First-principles data

HSE06 gives a zirconium substitutional on niobium in hexagonal YNbN2 (P6_3/mmc, no. 194) (1 in 8) (remark: doubtful: it includes the strain energy of another functional's geometry) a substitution energy of -0.66 eV.

r2SCAN+SOC predicts that a tin substitutional on antimony (next to 1 Al and 3 In) in triclinic In5AlAs4Sb2 (P1, no. 1) (1 in 4) (remark: doubtful: it includes the strain energy of another functional's geometry) has a substitution energy of 0.97 eV.

HSE06 gives Sb substituting for Te (site 4 of 5) in Hg5ZnSeTe5 (P1) (1 in 15) (remark: doubtful: it includes the strain energy of another functional's geometry) a substitution energy of 1.35 eV.

r²SCAN predicts that a nickel substitutional on cobalt in tetragonal Sc3Co2Ga (P4/mmm, no. 123) (1 in 8) (remark: doubtful: it includes the strain energy of another functional's geometry) has a substitution energy of -0.30 eV.

HSE06 predicts that a germanium substitutional on bismuth (site 1 of 2) in tetragonal La4Bi3Te (I4/mmm, no. 139) (1 in 12) has a substitution energy of 0.50 eV.

HSE06 predicts that Sc substituting for W in WP2 (Cmc21) (1 in 12) has a substitution energy of -0.66 eV.

PBEsol predicts that a sulfur substitutional on selenium (next to 5 Ag and 1 Te) in tetragonal ordered Ag2Te0.5Se2.5 (I4/m, no. 87) (1 in 15) has a substitution energy of 0.08 eV.

r²SCAN gives a tellurium substitutional on silicon in orthorhombic ZnSiO3 (Ibam, no. 72) (1 in 8) (remark: doubtful: it includes the strain energy of another functional's geometry) a substitution energy of 6.07 eV.

PBEsol gives a platinum substitutional on nickel in tetragonal Ru2NiB2 (P4/mbm, no. 127) (1 in 8) a substitution energy of 0.97 eV.

PBEsol gives a mercury substitutional on cadmium in double perovskite Ba2CdWO6 (Fm-3m, no. 225) (1 in 4) a substitution energy of 2.23 eV.

PBEsol gives an iron substitutional on zirconium in tetragonal ZrS (P4/nmm, no. 129) (1 in 16) a substitution energy of 2.11 eV.